Simulation summary

* 54R-ZnS [R3m, #160]: r2SCAN meta-GGA energy above hull (E_hull) 0.0 meV/atom, crystal binding energy relative to isolated atoms 3.19 eV atom⁻¹, mass per unit volume 4.13 g/cc [measured: ZnS (phase not stated): cohesive energy 3.16 eV per atom, density 4 g/cm³]
* RaCuCmO2(BO3) [P4bm]: r²SCAN+U energy above hull (E_hull) 0.0 meV/atom, mass per unit volume 8.87 g/cc, total magnetic moment 0.00 μB per formula unit, DFT+SOC formation energy -2.684 eV atom⁻¹
* CdSnAsP [Cc]: r²SCAN+rVV10 energy above hull (E_hull) 2 meV/atom, crystal binding energy relative to isolated atoms 3.02 eV atom⁻¹, mass per unit volume 5.27 g/cc, DFT+SOC formation energy -0.169 eV atom⁻¹
* cubic Ba2YFeO6 [Fm-3m, #225]: r²SCAN+U energy above hull (E_hull) 13 meV/atom, mass per unit volume 6.21 g/cc